Simulation summary

crystal	symmetry	functional	result
zirconium disulphide	Pca21, orthorhombic	GFN1-xTB (tight binding)	conventional cell volume 244.5 Å³; number of formula units Z 4
Co1 Zn6	Cmmm, orthorhombic	r2SCAN meta-GGA	cell volume (Z = 2) 197.8 Å³
Au1 Mo1 Pd2	P4/mmm, tetragonal	r2SCAN meta-GGA	unit cell volume 62.28 Å³; number of atoms in the cell 4; volume per atom 15.57 Å³
ordered Ga0.8Al0.2As	I-4, tetragonal	PET-OMAD-S (machine-learned potential)	unit-cell volume 455.4 Å³; number of atoms in the cell 20; volume per atom 22.77 Å³
dititanium carbide	P-3m1, trigonal	r2SCAN meta-GGA	volume of the unit cell (Z = 1) 39.83 Å³
As8 Ga9 N1	P1, triclinic	HSE06 hybrid DFT	volume of the unit cell (Z = 3) 1149 Å³
Ge1 Si1	C2/m, monoclinic	DFT (PBEsol)	volume of the conventional unit cell 515.7 Å³; number of formula units Z 12
KBaTa2O6	Fm-3m	DFT (PBEsol)	cell volume V (Z = 4) 524.5 Å³